Simulation summary

ordered NiNb2S4Te1.5Se0.5 in P1
functional: PET-OMat-S (machine-learned potential)
remark: doubtful: it includes the strain energy of another functional's geometry
energy of mixing from NiNb2S4Se2 and NiNb2S4Te2 in the C2/m structure: 0.674 meV/atom